First-principles data

- Li$_{2}$VSiO$_{5}$ (lithium vanadyl silicate) [P4/nmm, no. 129]: r2SCAN+U root mean square atomic displacement (O, ∥ c, 298 K) 0.085 angstrom, r.m.s. amplitude of thermal vibration of O transverse to the c-axis at T = 298 K 0.096 angstrom